r2SCAN meta-GGA gives Yb5Pd2 [C2/c] a first-neighbor distance r(Yb–Pd) of 2.86 Å.
r²SCAN+U predicts that a random alloy of Ni0.25Zn0.75WO4 [P2/c] has an average volume per atom of 11 Å^3/atom.
SevenNet-0 (machine-learned potential) predicts that Cu2Al2SeS3 [C2] has an average volume per atom of 19 Å^3/atom.
r2SCAN meta-GGA gives WNi12Ge3 [P4/mmm] an unscreened free-carrier plasma energy ħω_p of 2.44 eV, a smallest eigenvalue of the unscreened plasma frequency tensor of 1.37 eV, an energy of the lowest-lying plasmon of 18.37 eV, a plasmonic figure of merit −ε′/ε″ at 633 nm of 0.37, a solar absorptance of an opaque sample of 36 % and a visible transmittance T_vis at a film thickness of 10 nm of 18 %.
r2SCAN meta-GGA gives BaAg10In2 [Fmmm] a bare plasma frequency ωpl of 4.69 eV, a root-mean-square Fermi velocity of 7.75 ×10⁵ m/s, a ρ0λ product of 18.4 ×10⁻¹⁶ Ω m², a smallest intraband plasma frequency of 4.13 eV, a largest principal value of ωp of 5.08 eV and a ρλ along the most favorable axis of 16.3 ×10⁻¹⁶ Ω m².
r²SCAN+rVV10 predicts that CsHgAsCl6 [P312] has an E above hull of 99 meV/atom, a cohesive energy Ec of 2.53 eV per atom, a crystallographic density Dx of 3.45 g/cm3 and an E_form (SOC) of -1.145 eV per atom.
r²SCAN+rVV10 predicts that Ta₂O₅-ZrO₂ glass (molar ratio 58.7:41.3) (remark: a learned potential made the glass; this method failed its lab check; its conductivities tend to be low) has a vibrational thermal conductivity at 600 K in the Allen–Feldman model of 0.907 W/m-K.
r²SCAN+U shifted to the HSE06 gap predicts that Li3NiCoMnO6 [C2] has a refractive index n for 589 nm light polarised normal to (001) of 2.17, a refractive index nb at 589 nm of 2.38 and a refractive index along the a axis at 589 nm of 2.39.
r²SCAN shifted to the HSE06 gap predicts that scheelite-type ScVO4 [I4_1/a] has a static index of refraction (electronic only) of 2.32, an ε∞ of 5.38, a real part of the complex refractive index at 589 nm of 2.41, a long-wavelength birefringence of 0.177, a refractive-index anisotropy at 589 nm of 0.201 and a Vd of 21.
r2SCAN meta-GGA gives RuIr5 [Cmmm] an interband part of Im ε(ω) at a photon energy of 3 eV of 20 and an interband part of Im ε(ω) at a photon energy of 5 eV of 6.7.
HSE06+SOC gives electrons in Ca4LuO(BO3)3 [Cm] a S at carrier concentration 1e+18 cm⁻³ and T = 300 K of -422 μV/K, a S at carrier concentration 1e+19 cm⁻³ and T = 300 K of -230 μV/K, a S at carrier concentration 1e+20 cm⁻³ and T = 300 K of -79 μV/K and a S at carrier concentration 1e+21 cm⁻³ and T = 300 K of -21 μV/K.
r2SCAN meta-GGA predicts that RbIO3 [R3m] (remark: signs depend on the cell's orientation) has a piezoelectric coefficient d15 of -37.1 pC/N, a piezoelectric coefficient d22 of 5.8 pC/N, a piezoelectric coefficient d31 of -1.1 pC/N and a piezoelectric coefficient d33 of -24.3 pC/N.
r2SCAN meta-GGA gives Zr2V3Cr [R-3m] an E_form of 0.1 eV per atom.
r2SCAN meta-GGA predicts that Ag2AlCr2S6 [C2/m] (T = 300 K) has a third-order force as a percentage of the second-order force for classical thermal displacements of 19, a Γ_4ph as a percentage of Γ_total for heat-carrying phonons of 14 and a percentage contribution of tunneling to thermal conductivity of 3.
r2SCAN meta-GGA predicts that Ti2NbGe2 [P4/mbm] has a volume-normalised absorption cross-section of a small spherical particle in water over 400–700 nm of 14 μm²/μm³ and a volume-normalised absorption cross-section of a small spherical particle in water over 700–1350 nm of 5.3 μm²/μm³.
DFT (PBEsol) predicts that NiPt4 [C2/m] has a lattice constant a of 4.725 Å, a cell length b of 2.735 Å, a lattice constant c of 11.14 Å, a crystallographic density Dx of 19.54 g/cm3, an average nearest-neighbor distance of 2.633 Å and an average distance from Ni to its 12 nearest neighbors of 2.650 Å.